{"formula": "Cu₂NiLa₂", "sg": "C2/m", "case": "(20-1) surface", "xc": "RPBE", "remark": "on (20−1), next to Cu, La and Ni", "barrier to splitting adsorbed N2 in RPBE [eV]": 1.02, "barrier to splitting gaseous N2 in RPBE [eV]": 0.52, "energy of N2's fragments side by side in RPBE [eV]": -1.58, "transition-state energy for splitting N2 in RPBE [eV]": 0.52}